r²SCAN predicts that lithium orthothioborate (Li$_3$BS$_3$) (Pnma) has an energy above the convex hull of 0.0 meV atom⁻¹, a cohesive energy of 4.01 eV per atom and a calculated density of 1.68 g/cc.
PBEsol+DMFT predicts that Al$_3$Co$_4$V (P4/mmm) has a largest persistent d-electron local moment in the paramagnet of 0.476 μ_B, a largest instantaneous d-shell moment m$_{inst}$ of 1.909 μ_B and a ratio of the quasiparticle effective mass to the band mass of 1.628.
r²SCAN gives RhPdF$_6$ (P2$_1$/c) an energy above the convex hull of 25 meV atom⁻¹, a cohesive energy of 3.47 eV per atom and a calculated density of 5.35 g/cc.
PET-MAD-S 1.6 (machine-learned potential) gives LaFrO$_2$ (P6$_3$/mmc) (remark: without LO-TO splitting) a highest phonon wavenumber at q = 0 (without LO–TO splitting) of 407 cm-1.